{"formula": "Fe2TiSi", "sg": "Fm-3m", "xc": "r2SCAN, quasi-harmonic to first order", "r²SCAN orientation-averaged coefficient of linear thermal expansion at 300 K [10⁻⁶/K]": 6.5, "average linear thermal expansion coefficient from 300 to 1000 K calculated with r2SCAN [10⁻⁶/K]": 7.4, "r2SCAN Grüneisen parameter γ at 300 K": 1.56, "thermal pressure coefficient αK_T at 300 K calculated with r²SCAN [MPa/K]": 4.83}
{"formula": "La₂TiAu₃Al₄", "sg": "P4̄m2", "xc": "DFT-r2SCAN", "remark": "metallic, and in good metals electrons carry most of the heat", "ratio of bulk modulus to shear modulus": 2.48, "P-wave velocity V_P [km/s]": 4.23, "transverse acoustic velocity [km/s]": 2.16, "average acoustic velocity [km/s]": 2.42, "Debye temperature [K]": 261, "minimum lattice contribution to the thermal conductivity [W/mK]": 0.62}
{"formula": "Li₅TaO₅", "sg": "C2/m", "xc": "r2SCANh", "remark": "without LO-TO splitting", "top zone-centre optical mode [1/cm]": 767}
{"formula": "Bi2(AsO5)(OH)", "sg": "Cm", "xc": "r2SCAN shifted to the HSE06 gap", "long-wavelength refractive index": 2.13, "ε_∞": 4.55, "refractive index at 589 nm": 2.19, "static electronic birefringence": 0.147, "optical birefringence at 589 nm": 0.163, "Abbe number (ν_d)": 28}
{"formula": "BaSn2Bi3", "sg": "Pmmn", "xc": "r2SCAN+rVV10", "real permittivity ε′ at 633 nm": -0.65, "imaginary part of the dielectric function at 633 nm": 21}
{"formula": "beta-Na₂CuP₂O₇", "case": "for T = 300 K", "xc": "DFT-r2SCAN", "phonon frequency below which 50% of the heat is carried [1/cm]": 47, "phonon frequency below which 90% of the heat is carried [1/cm]": 219}
{"formula": "RbWO(P2O7)", "sg": "P21/c", "xc": "DFT-HSE06", "theoretical electronic band gap [eV]": 2.8}
{"formula": "Sr₃Zn₂Bi₄", "sg": "C2/m", "xc": "r2SCAN+rVV10", "DOS at E_F with SOC [per eV per atom]": 0.15}
{"formula": "ZnS", "sg": "P6₃mc", "experiment": "ZnS (F-43m): Young's modulus = 74.5 GPa (Cleartran grade); ZnS (sphalerite, F-43m): shear modulus = 32.3 GPa (isotropic polycrystalline average)", "xc": "r2SCAN+rVV10", "G [GPa]": 35, "Young's modulus (Y) [GPa]": 93}
{"formula": "YPaO₄", "sg": "I4₁/amd", "xc": "DFT-HSE06", "theoretical electronic band gap [eV]": 4.5}
{"formula": "Bi(HSeO₃)(SeO₃)", "sg": "Cc", "case": "Mg substitutional on Bi", "xc": "DD-RSH-CAM", "remark": "further charges may be stable", "(1-/0) charge transition level above the VBM [eV]": 1.39, "(1-/0) charge transition level below the CBM [eV]": 4.79}
{"formula": "Ba2YWO6", "sg": "P42/m", "xc": "r2SCAN+U", "Ba c-axis RMS displacement at 298 K [Å]": 0.088, "Ba RMS displacement ⊥ c at 298 K [Å]": 0.089, "Y c-axis RMS displacement at 298 K [Å]": 0.060, "Y RMS displacement ⊥ c at 298 K [Å]": 0.060, "W c-axis RMS displacement at 298 K [Å]": 0.053, "W RMS displacement ⊥ c at 298 K [Å]": 0.053}
{"formula": "CsCl-type HfOs", "case": "hole-type charge carriers", "xc": "r2SCAN+SOC", "remark": "The undoped crystal's own electrons and holes change the coefficient by 10 μV/K or more up to 10²¹ per cm³ at 300 K, up to 10²¹ at 600 K and up to 10²¹ at 900 K, and the second set's often at heavier doping and lower temperature too. Those values hang on the overlap, and on giving electrons and holes the same relaxation time. HSE06 gives these bands no gap", "maximum S²σ/τ at 300 K [×10¹⁰ W/(m K² s)]": 1.1, "maximum S²σ/τ at 600 K [×10¹⁰ W/(m K² s)]": 3.7, "maximum S²σ/τ at 900 K [×10¹⁰ W/(m K² s)]": 8.2}
{"formula": "AlN", "case": "Ga–Ca defect pair (Ga_Al–Ca_Al)", "xc": "PBE0", "binding energy of the complex (> 0 is attractive) for Ca_Al[1+] + Ga_Al[0] → (Ca_Al–Ga_Al)[1+] [eV]": 0.02, "binding energy of the complex (> 0 is attractive) for Ca_Al[0] + Ga_Al[0] → (Ca_Al–Ga_Al)[0] [eV]": 0.01, "binding energy of the complex (> 0 is attractive) for Ca_Al[1-] + Ga_Al[0] → (Ca_Al–Ga_Al)[1-] [eV]": -0.04}
{"formula": "RhAl", "sg": "P2₁3", "xc": "PET-OMAD-S (machine-learned potential)", "longitudinal wave speed c_L in a polycrystal [km/s]": 5.717, "polycrystalline transverse sound velocity [km/s]": 2.777, "Debye temperature from elastic wave velocities [K]": 389.3}
{"formula": "CaMoO₃", "sg": "P2₁/c", "xc": "r2SCAN+U", "4d orbital population per Mo atom (occupied states)": 3.8, "VBM-referenced center of mass of the occupied Mo 4d partial DOS [eV]": -4.07, "2p orbital population per O atom (occupied states)": 5.1, "VBM-referenced center of mass of the occupied O 2p partial DOS [eV]": -4.00}
{"formula": "RaNiH₄", "sg": "Cmcm", "xc": "DFT-r2SCAN", "R at λ = 450 nm [%]": 31, "R at λ = 550 nm [%]": 29, "R at λ = 633 nm [%]": 29, "R at λ = 650 nm [%]": 28}
{"formula": "Ga₂AlAs₃", "sg": "P31m", "xc": "DFT-HSE06", "theoretical smallest direct gap [eV]": 1.473}
{"formula": "Mn3Si", "sg": "Pmmn", "case": "(100) surface, 4.1 Å film", "xc": "DFT-PBEsol", "remark": "doubtful", "DOS near E_F (about ±0.2 eV) [states/eV per atom]": 0.945, "degree of spin polarisation around E_F [%]": -23.39, "highest spin moment of any atom [μB]": 2.368}
{"formula": "SrAl2(P2O7)2", "sg": "P-1", "xc": "DFT-HSE06", "ε_∞": 2.60, "index of refraction": 1.61, "birefringence": 0.028, "sub-gap reflectivity R": 0.055, "α_e [Å³ per formula unit]": 19.9}
{"formula": "La8YIn2", "sg": "Immm", "xc": "DFT-r2SCAN", "V/N [Å³/atom]": 35}
{"formula": "Ti₅In₄Ga", "sg": "P4/mmm", "xc": "DFT-r2SCAN", "shortest Ti–Ga bond length [Å]": 2.77, "first-neighbor distance r(In–In) [Å]": 2.94, "first-neighbor distance r(Ti–Ti) [Å]": 2.94}
{"formula": "CuAu₂F₁₂", "sg": "C2/c", "xc": "DFT-r2SCAN", "density-of-states mass of conduction electrons [m_0]": 3.9, "conduction band effective density of states N_c at 300 K [cm^-3]": 1.9e+20, "energy of the next same-spin conduction band above the lowest conduction band [eV]": 0.00, "energy offset to the CBM of the other spin channel [eV]": 0.76, "hole eff. mass [m_0]": 29, "m_h* (DOS) [m_0]": 16}
{"formula": "BaSr₂O₃", "sg": "Immm", "xc": "DFT-r2SCAN", "heat of formation [eV atom⁻¹]": -2.9}
{"formula": "BaCdSnP₂", "sg": "R3̄m", "case": "temperature: 600, bands: hse06, carriers: holes, doping: 19", "xc": "AMSET without the carriers' screening of phonons (r2SCAN's bands fitted to HSE06's, with spin-orbit coupling)", "thermoelectric power from AMSET for 10¹⁹ holes/cm³ at 600 K [μV/K]": 394, "(S²σ)_max for hole doping (AMSET, T = 600 K) [μW/(cm K²)]": 15.5, "AMSET best-axis power factor S²σ at optimal hole doping at 600 K [μW/(cm K²)]": 21.3, "p-type power factor anisotropy at 600 K (AMSET, best-axis peak over worst-axis value at the same doping)": 4.9, "p-type zT_max at 600 K for an assumed κ_lat": 0.68}
{"formula": "SrZnAl", "sg": "C2/m", "xc": "DFT-r2SCAN", "G [GPa]": 25.0, "Young's modulus (Y) [GPa]": 62.2, "Poisson's ratio ν": 0.24, "theoretical density [g/cm3]": 4.08, "K [GPa]": 38.5, "A^U": 1.7}
{"formula": "Mg3FeO4", "sg": "C2/m", "xc": "r2SCAN+U shifted to the HSE06 gap", "optical absorption edge at 1 μm⁻¹ (direct transitions only) [eV]": 4.66, "theoretical onset energy in excess of the band gap E_g [eV]": 1.14, "optical absorption edge at 10 μm⁻¹ (direct transitions only) [eV]": 5.75, "direct absorption coefficient at 589 nm [per μm]": 0.00, "ideal PCE at 0.5 μm absorber thickness (direct transitions only) [%]": 0.0}
{"formula": "YAsSe", "sg": "Pnma", "xc": "DFT-r2SCAN", "elastic tensor component C11 [GPa]": 139, "elastic tensor component C12 [GPa]": 40.3, "elastic tensor component C13 [GPa]": 41.9, "elastic tensor component C22 [GPa]": 159, "elastic tensor component C23 [GPa]": 51.5, "elastic tensor component C33 [GPa]": 146}
{"formula": "CoAuS₂", "sg": "R3̄m", "xc": "DFT-r2SCAN", "∂E_g/∂p [meV/GPa]": -10.6, "theoretical V(dE_g/dV) [eV]": 1.16, "theoretical change in the smallest direct energy gap per unit volumetric strain [eV]": -0.37, "K [GPa]": 110}
{"formula": "RbBa₂Cr₂Cl₁₁", "sg": "I4/mmm", "xc": "r2SCAN+U+rVV10", "energy above the convex hull [meV atom⁻¹]": 23, "theoretical density [g/cm3]": 3.21}
{"formula": "ferroelectric orthorhombic HfO₂", "case": "Ta–Sc defect pair (Ta_Hf–Sc_Hf)", "xc": "DFT-HSE06", "binding energy of the complex (> 0 is attractive) for Sc_Hf[0] + Ta_Hf[1+] → (Sc_Hf–Ta_Hf)[1+] [eV]": 0.10, "binding energy of the complex (> 0 is attractive) for Sc_Hf[1-] + Ta_Hf[1+] → (Sc_Hf–Ta_Hf)[0] [eV]": 0.25, "binding energy of the complex (> 0 is attractive) for Sc_Hf[1-] + Ta_Hf[0] → (Sc_Hf–Ta_Hf)[1-] [eV]": 0.08, "binding energy of the complex (> 0 is attractive) for Sc_Hf[1-] + Ta_Hf[1-] → (Sc_Hf–Ta_Hf)[2-] [eV]": -0.13}
{"formula": "Nd₂O₂Te(103) covered by TiN(100)", "xc": "r2SCAN+rVV10", "remark": "this method failed a lab check: work of separation", "W_sep [J/m^2]": 0.964}